formula & symmetry & method & atomic volume [A^3/atom] \\
\hline
C12H12N2O3 & P-1 & r2SCAN+rVV10 & 9 \\